DFT results

Formula	Symmetry	System	Functional	Electronic specific-heat coefficient γ [mJ/(mol K²)]
CoPdO<sub>3</sub>	R-3	-	PBEsol+DMFT	18.380
TiCo<sub>6</sub>Al<sub>6</sub>	Immm	+1% (001) biaxial strain	PBEsol+DMFT	62.54
TiCoPtAl	Pmma	-	PBEsol+DMFT	6.160
SrNiSi	P4/nmm	-	PBEsol+DMFT	5.226
MoRuAl	I4mm	-	PBEsol+DMFT	4.011
BaNiSe<sub>3</sub>	P6<sub>3</sub>/mmc	-	PBEsol+DMFT	10.100
Co<sub>5</sub>PdNi<sub>2</sub>	R3m	-	PBEsol+DMFT	112.80
Ti<sub>5</sub>TaSb<sub>2</sub>	P-4m2	-	PBEsol+DMFT	38.304
Al<sub>2</sub>Co<sub>5</sub>Ni	I4/mmm	in the unit cell of Fe<sub>2</sub>Co<sub>5</sub>Ni	PBEsol+DMFT	64.200
Ti<sub>2</sub>N (dititanium nitride)	R-3m	P = 8 GPa	PBEsol+DMFT	8.022
Ir2RhAl8	-	(001) film, about 11 Å thick (on the ordered crystal's own axes), with Ga for the outermost Al	PBEsol+DMFT	5.83
NiAu<sub>2</sub>Si	I4/mmm	-	PBEsol+DMFT	6.912
HfPdNiAl	F-43m	-	PBEsol+DMFT	6.888
ordered Hf<sub>0.5</sub>Ti<sub>0.5</sub>Al<sub>3</sub>	P-6m2	-	PBEsol+DMFT	6.864
Ti<sub>3</sub>RhZn<sub>2</sub>	P4mm	-	PBEsol+DMFT	10.452
La<sub>3</sub>NiO	Pm-3m	-	PBEsol+DMFT	18.365